With B1WC, we obtain for Ga2AlN2P [Imm2] (+1% equibiaxial strain in (010)) a calculated direct gap Eg,dir of 1.273 eV and an optical transition energy (median) of 6.923 eV.
Calculations on Fe14CoPt [I4/mmm] with SCAN+rVV10 yield a net magnetic moment μ of 2.43 μ_B/atom.
Calculations on Hf4InGa [C2/m] with HSE06 yield a mean atomic volume of 21.0 A^3/atom.
With MACE-MPA-0 (machine-learned potential), we obtain for MoIr3Co2 [C2/m] a formation enthalpy of 0.01 eV/atom.
With r²SCAN, we obtain for the (001) surface of SrCaSnN [Cmcm] (ending in SrCaSnN over SrCaSnN) a work function Φ of 3.20 eV.
Calculations on Al3GaC2O2 [Fmm2] with HISS yield an electron effective mass of 0.30 m_e.
Calculations on the S_O defect in BeSeO3·H2O [P2_12_12_1] (Wyckoff 4a (0.21, 0.83, 0.88), at the chemical potential limit that most favors the defect) with r²SCAN with HSE06 band edges yield a charge-state +2 formation energy (EF at the VB maximum) of 2.05 eV, a charge-state +1 formation energy (EF at the VB maximum) of 2.68 eV, a charge-state 0 formation energy (EF at the VB maximum) of 4.13 eV, a charge-state -1 formation energy (EF at the VB maximum) of 9.33 eV and a charge-state -2 formation energy (EF at the VB maximum) of 15.04 eV.
Calculations on the (111) surface of spinel ZnIn2O4 [Fd-3m] (ending in half a plane of In over Zn, from the bulk band edges) with r²SCAN yield a surface IP of 5.84 eV.